{"formula": "hexagonal Ag2O", "xc": "DFT-PBEsol", "c13 [GPa]": 125.8, "c33 [GPa]": 217.9, "c44 [GPa]": 40.58, "Voigt-Reuss-Hill Poisson ratio ν_VRH": 0.393, "speed of sound (longitudinal, polycrystalline) [km s⁻¹]": 4.177, "speed of sound (shear waves, polycrystal) [km s⁻¹]": 1.753}
{"formula": "Al3AsP2", "sg": "#156", "xc": "DFT (LDA)", "c13 [GPa]": 45.49, "c33 [GPa]": 163.8, "c44 [GPa]": 39.86, "Voigt-Reuss-Hill Poisson ratio ν_VRH": 0.274, "empirically estimated Vickers hardness [GPa]": 6.838, "speed of sound (longitudinal, polycrystalline) [km s⁻¹]": 7.079}
{"formula": "AgIr2W", "sg": "#123", "xc": "DFT-PBEsol", "c13 [GPa]": 188.0, "c33 [GPa]": 337.4, "c44 [GPa]": 119.1, "Drude plasma energy ħω_p averaged over directions [eV]": 7.149, "intraband plasma energy for polarisation parallel to the basal plane [eV]": 7.699, "intraband plasma energy for polarisation parallel to the c axis [eV]": 5.895}
{"formula": "AlCMo2", "sg": "#187", "xc": "DFT-PBEsol", "c13 [GPa]": 124.7, "c33 [GPa]": 412.4, "c44 [GPa]": 167.8, "Drude plasma energy ħω_p averaged over directions [eV]": 4.389, "intraband plasma energy for polarisation parallel to the basal plane [eV]": 5.099, "intraband plasma energy for polarisation parallel to the c axis [eV]": 2.407}